First-principles data

| Formula | Space group | Method | Unit cell volume [Å³] | Number of formula units Z |
|---|---|---|---|---|
| Cu$_{4}$(SO$_{4}$)Se | P4/n | r2SCAN+rVV10 | 270.6 | 2 |